{"compound": "tetragonal SrC2", "space_group": "I4/mmm", "method": "derived from diffusion Monte Carlo on cohesion (with LDA's fixed nodes) and from the RPA on formation and cohesion (on r2SCAN's orbitals)", "shortfall of the RPA's cohesive energy [eV per atom]": 0.30}